When GaSBr (space group P3m1) is calculated with r2SCAN+rVV10, the exfoliation energy is 14.8 meV/Å².